formula; space group; functional; result
yellow-phase RbPbI3; -; r²SCAN+rVV10; "mean on site force constant (Rb) 18 N/m; mean on site force constant (Pb) 56 N/m; mean on site force constant (I) 36 N/m"
BaSr7MnTi7O24; R3m; r²SCAN+U; "mean on site force constant (Ba) 162 N/m; mean on site force constant (Sr) 98 N/m; mean on site force constant (Mn) 388 N/m; mean on site force constant (Ti) 319 N/m; mean on site force constant (O) 175 N/m"
Y2VO4(AsO4); I-4m2; r2SCAN; "mean on site force constant (Y) 218 N/m; mean on site force constant (V) 826 N/m; mean on site force constant (As) 799 N/m; mean on site force constant (O) 257 N/m"
AgCu(SeO4)2; P-1; r2SCAN; "mean on site force constant (Ag) 162 N/m; mean on site force constant (Cu) 195 N/m; mean on site force constant (Se) 834 N/m; mean on site force constant (O) 245 N/m"
Cs2Cd(SeO3)2; R-3m; r2SCAN; "mean on site force constant (Cs) 47 N/m; mean on site force constant (Cd) 113 N/m; mean on site force constant (Se) 566 N/m; mean on site force constant (O) 201 N/m"
K3ScP2; Ibam; r²SCAN+rVV10; "mean on site force constant (K) 29 N/m; mean on site force constant (Sc) 154 N/m; mean on site force constant (P) 90 N/m"
Ga2GeTe; I-42d; r²SCAN+rVV10; "mean on site force constant (Ga) 126 N/m; mean on site force constant (Ge) 179 N/m; mean on site force constant (Te) 112 N/m"
InBS2; R-3m; r2SCAN; "mean on site force constant (In) 23 N/m; mean on site force constant (B) 244 N/m; mean on site force constant (S) 180 N/m"